First-principles data

[DFT (r2SCAN)] Ge₃PO₄F₃ (P1): relative change in cell parameter a (%) for a relative volume change of 1% = 0.10, axial strain ε_b (%) at a volume strain of 1% = 0.52, axial strain ε_c (%) at a volume strain of 1% = 0.20
[DFT (r2SCAN)] SnIn₅Y₂ (Pbam): optical reflectivity R at 450 nm = 69 %, optical reflectivity R at 550 nm = 71 %, optical reflectivity R at 633 nm = 72 %, optical reflectivity R at 650 nm = 71 %